First-principles data

We ran r2SCAN+rVV10 on BaBiS₂Te in Pm and found that its net magnetic moment is 0.00 μB/atom.